crystal	symmetry	case	theory	unpaired electron number in the q = +1 state	unpaired electron number in the q = 0 state	unpaired electron number in the q = -1 state
Mg4CdS5	#119	Li_Mg, Wyckoff position 4e at (0, 0, 0.4)	r²SCAN with HSE06 band edges	0.00	1	0.00